1. CaMgZnAs2 (space group P3m1), temperature: 300: r2SCAN+rVV10 lattice thermal conductivity along c at 300 K by the Boltzmann equation in r2SCAN 3.74 W/(m K)
2. ordered Hg₀.₅Zn₀.₅Se (space group I4̄2d, no. 122), temperature: 300: r2SCAN+rVV10 lattice thermal conductivity along c at 300 K by the Boltzmann equation in r2SCAN 0.93 W/(m K)
3. CdS (space group R3m, no. 160), temperature: 300: r2SCAN lattice thermal conductivity along c at 300 K by the Boltzmann equation in r2SCAN 10.30 W/(m K), rise in the lattice thermal conductivity in r2SCAN at 300 K with one isotope of each element 4.2 % [expt.: CdS (P63mc): thermal conductivity 20 W/(m K) (along c, 300 K)]